Simulation summary

Cr3Se6Tl2 (space group C2/m) by r2SCAN => magnetic moment per formula unit 8.30 μB